Calculated properties

Crystal  Symmetry  Functional  Fermi-surface rms of the electron group velocity [×10⁶ m/s]  Electron–phonon coupling-weighted log-average phonon energy ħω_log [meV]  ħω̄_2 [meV]  Product λ⟨ω²⟩ of electron-phonon coupling strength and mean-square phonon energy [meV²]  Phonon energy at 50% of the integrated e-ph coupling strength λ [meV]  High-energy cut-off of the phonon spectrum [meV]
Ni2AuGe4  R-3m  r²SCAN  0.78  12  16  110  13  32
La₄Pd₃Ag  No. 25  r²SCAN  0.47  7.5  9.0  44  8.0  16